{"formula": "indium sesquioxide (In2O3)", "sg": "R-3", "case": "sheared by +0.75% between the [11-20] and [1-100] axes", "xc": "DFT-PBEsol", "remark": "doubtful", "⟨ε∞⟩": 4.838, "n_avg (long-wavelength limit, mean over directions)": 2.199, "measured": "unstrained In2O3 (Ia-3): refractive index 1.95 (at 1250 nm); unstrained In2O3 (bixbyite, Ia-3): electronic permittivity 4.6"}
{"formula": "Na2HgSnSe3S", "sg": "P1", "xc": "DFT-PBEsol", "remark": "doubtful", "⟨ε∞⟩": 5.893, "n_avg (long-wavelength limit, mean over directions)": 2.428}